According to r²SCAN+U, KFeBO4 (P21/c) has a largest atomic moment of 3.74 μB, a magnetisation of 0.00 T and a lead of parallel spins over the best other order of -31 meV per magnetic atom.
At the PBEsol with the coupling to phonons level, In3Mg (Pm-3m, no. 221) shows a Sommerfeld coefficient γ of 5.07 mJ/(mol K²).
At the GGA-PBE level, AgAuF9 (P1) shows a volume of 17.1 Å³/atom.
At the HSE level, BeBrCl (Cmc21, no. 36) shows a computed band gap of 6.91 eV.
According to GGA-PBEsol, CdSeTeZn (P3m1, no. 156) (under uniaxial strain of +0.8% in the [11-20] direction) has a computed band gap of 0.64 eV.
At the r²SCAN+rVV10 level, Br4Nb (Cc, no. 9) shows a formation energy of -1.01 eV/atom.
According to PBE0@PBE, ClILi2 (P4/mmm, no. 123) has a computed band gap of 6.26 eV.
At the r²SCAN+rVV10 level, Cs2TeI4 (P4/mmm) shows a formation energy of -1.07 eV/atom.
According to vdW-DF2, a (100)-oriented BaFPZn surface (P4/nmm, no. 129) (film thickness 8.3 Å) has a surface energy of 0.70 J/m2.
At the r²SCAN level, Cs2Li5Pt10 (Amm2, no. 38) shows a density of 11.42 g/cm³, an energy above competing phases of -12 meV/atom, a cohesive energy of 4.41 eV/atom and a states at Fermi level of 0.25 per eV per atom.
According to GGA-PBEsol, Ag2AuCd (P-3m1, no. 164) has a lowest optical phonon at the zone centre (negative if imaginary) of 45.99 cm⁻¹, a resistivity from phonons at 300 K (in the basal plane) of 3.942 μΩ cm, a resistivity from phonons at 300 K (along c) of 3.847 μΩ cm, an electron-phonon coupling constant λ of 0.207 and an electrons' mean free path at 300 K of 27.62 nm.
According to GGA-PBEsol, β′-AuZn (remark: without LO-TO splitting) has a highest zone-center phonon frequency of 144 cm-1.
According to PBE0@PBE, GeSi (C2/m, no. 12) has a computed smallest direct gap of 1.615 eV.
At the r²SCAN level, Ge2IrSc (Pnma, no. 62) shows a volume of 16.7 Å³/atom.
At the r²SCAN level, PSr (P-62m, no. 189) shows a net magnetic moment of 0.00 μB/atom.
According to GGA-PBEsol, CrF6La (R-3, no. 148) has a density of 5.45 g/cm³.